Calculated properties

compound; symmetry; theory; result
CsHgF4; #15; r2SCAN meta-GGA; "cell volume 476.4 Å³; number of atoms in the cell 24; volume per atom 19.85 Å³"
K2ScTlI6; #146; DFT-LDA; cell volume (hexagonal axes, Z = 3) 1205 Å³
zinc-blende GaSb; F-43m; vdW-DF2; "cell volume (8 atoms) 265.0 Å³; volume per atom 33.13 Å³"
TiSbCO5; Cmce; r2SCAN+U+rVV10; "cell volume 885.1 Å³; number of formula units Z 8"
triclinic CuWO4; -; r2SCAN, at 300 K with vibrations; "cell volume 134.8 Å³; number of formula units Z 2"
Pb4STe3; R-3m; PET-OMAD-S (machine-learned potential); "cell volume (hexagonal axes) 753.0 Å³; number of formula units Z 3"
KIrSe2; R-3m; DFT-LDA; cell volume (hexagonal axes, Z = 3) 260.7 Å³
Sr3MnN4; #1; r2SCAN meta-GGA; "cell volume 528.0 Å³; number of formula units Z 4; volume per atom 16.50 Å³"
Ba2Y2Zn3Ag5; #1; r2SCAN meta-GGA; "cell volume (12 atoms) 295.7 Å³; volume per atom 24.64 Å³"
Al4N3Sb; Pmm2; PBEsol+D3(BJ); "cell volume 104.8 Å³; number of atoms in the cell 8; volume per atom 13.10 Å³"
LiSrAs; P-6m2; PET-OMat-S (machine-learned potential); "cell volume 73.35 Å³; number of formula units Z 1"
ZrTi3Pb2O4; Amm2; r2SCAN meta-GGA; "cell volume (20 atoms) 307.9 Å³; volume per atom 15.40 Å³"